## ScMg2Ag in Cmcm
r2SCAN meta-GGA results
shear modulus: 24.3 GPa
Young's modulus: 64.0 GPa
Poisson ratio: 0.32
density: 3.94 g/cm³
hydrostatic bulk modulus: 58.4 GPa
universal anisotropy index: 3.5

## K₁₄Ba₂O₉ in P3̄
r2SCAN shifted to the HSE06 gap results
onset of direct absorption at 1 per μm: 3.38 eV
theoretical onset above band gap: 0.53 eV
onset of direct absorption at 10 per μm: 3.99 eV
direct absorption at 589 nm: 0.00 per μm
efficiency of an ideal solar cell 0.5 μm thick by direct absorption: 2.2 %